DFT results

DFT (r2SCAN) predicts that tetragonal Pb₄HgSe₂Te₃ [I4mm, tetragonal] has a volume of the unit cell of 639.9 Å³ and a number of atoms in the cell of 20.

DFT (LDA) predicts that simple cubic Sb has a volume of the unit cell (1 atom) of 28.09 Å³ and a volume per atom of 28.09 Å³.

DFT (r2SCAN) predicts that rhombohedral Mg₃HgTe₃Se [R3m, rhombohedral] has a volume of the unit cell (hexagonal axes) of 773.5 Å³ and a number of formula units Z of 3.

DFT (r2SCAN) gives orthorhombic AlSiAs [Pmn2₁, orthorhombic] a volume of the unit cell (Z = 8) of 528.0 Å³.

DFT (r2SCAN) gives cubic Eu₂AlTaO₆ [Fm-3m, cubic] a volume of the unit cell (Z = 4) of 470.0 Å³.

DFT (PBEsol) gives trigonal In₄N₂AsSb [P3m1, trigonal] a volume of the unit cell (8 atoms) of 179.6 Å³.

DFT (r2SCAN) gives orthorhombic CsRbNa₄Cu₂S₄ [Cmmm, orthorhombic] a volume of the unit cell of 657.6 Å³ and a number of atoms in the cell of 24.

BEEF-vdW predicts that orthorhombic SrNi₂Zn₂ [Fmmm, orthorhombic] has a volume of the unit cell of 368.0 Å³ and a number of formula units Z of 4.